DFT results

DFT-r2SCAN predicts that Ce<sub>3</sub>SbSe<sub>2</sub> (space group P-3m1) has a conventional cell volume (Z = 1) of 178.2 Å³. DFT (LDA) predicts that WPt<sub>3</sub>Cu<sub>2</sub> (space group P4/mmm) has a conventional cell volume of 81.25 Å³, a number of atoms in the cell of 6 and a volume per atom of 13.54 Å³.